First-principles data

compound & space group & theory & result \\
\hline
HfMg₂Sc₂ & I4/mmm, tetragonal & GGA-PBEsol & cell volume 224.8 Å³; number of formula units Z 2 \\
BeCu & R3̄m, rhombohedral & DFT-LDA & unit-cell volume (hexagonal axes) 54.64 Å³; number of atoms in the cell 6; volume per atom 9.107 Å³ \\
Au₂CdMg₅Pt₄ & I4/mmm, tetragonal & DFT-LDA & unit cell volume (24 atoms) 378.8 Å³ \\
Nb3AlSi2Sb3 & Pmmn & r²SCAN & unit cell volume (Z = 2) 336.1 Å³ \\
Hf₃N₅Nb₂ & R3̄m, rhombohedral & r²SCAN & cell volume V (hexagonal axes, 30 atoms) 335.5 Å³; volume per atom 11.18 Å³ \\
Cu₆Ni₅ & C2/m, monoclinic & GGA-PBEsol & unit cell volume (Z = 2) 237.9 Å³ \\
Sn3Si5 & Amm2 & GGA-PBEsol & unit cell volume 399.2 Å³; number of formula units Z 2 \\
CsSiTe₄TlZn & Fdd2, orthorhombic & HSE & unit-cell volume 2549 Å³; number of formula units Z 8; volume per atom 39.83 Å³ \\
Fe₂Ga₃Ho & Cmcm, orthorhombic & GGA-PBE & volume of the unit cell (24 atoms) 390.0 Å³ \\
AlPSiS & P3m1 & DFT-LDA & conventional cell volume (Z = 1) 82.09 Å³; volume per atom 20.52 Å³ \\
vacancy-ordered double perovskite Cl₆Cs₂Sn & - & DFT-LDA & volume of the conventional unit cell 993.9 Å³; number of atoms in the cell 36 \\
GeSiSnTe₆ & Cc, monoclinic & GGA-PBE & unit-cell volume 1210 Å³; number of formula units Z 4 \\
Li2In2GeSe6 & Cc & r²SCAN+rVV10 & cell volume (44 atoms) 1134 Å³ \\
FrSnTe₃ & P1̄, triclinic & r²SCAN & unit cell volume (Z = 2) 457.6 Å³ \\
rutile (O₂Ti) & - & PET-OMAD-S (machine-learned potential) & unit cell volume 61.90 Å³; number of formula units Z 2 \\
GeHf₃O₈ & Pmm2, orthorhombic & GGA-PBEsol & conventional cell volume 128.5 Å³; number of atoms in the cell 12; volume per atom 10.71 Å³ \\
Mo₅Ta₃ & Immm, orthorhombic & r²SCAN & unit cell volume (16 atoms) 262.2 Å³ \\
N₃Ta₂V & P6̄m2, hexagonal & PET-OMat-S (machine-learned potential) & unit cell volume (Z = 2) 122.9 Å³ \\
BFe₂O₁₂P₃ & P6₃/m, hexagonal & rVV10 & volume of the conventional unit cell (Z = 2) 423.0 Å³ \\
Ti2SnMo(PO4)6 & R3 & r²SCAN+U+rVV10 & volume of the conventional unit cell (hexagonal axes, Z = 3) 1363 Å³ \\
O₆RuScSr₂ & P2₁/c, monoclinic & r²SCAN & unit-cell volume (Z = 2) 253.4 Å³; volume per atom 12.67 Å³ \\
BaO₆PbSnZr & Pmmm, orthorhombic & MACE-MPA-0 (machine-learned potential) & volume of the unit cell (10 atoms) 147.5 Å³ \\
La₄N₃₉Ti₂₆ & P1̄, triclinic & r²SCAN & unit cell volume 852.8 Å³; number of formula units Z 1; volume per atom 12.36 Å³ \\
At₂BrRb₃ & Immm, orthorhombic & r²SCAN+rVV10 & cell volume 575.8 Å³; number of formula units Z 2; volume per atom 47.98 Å³ \\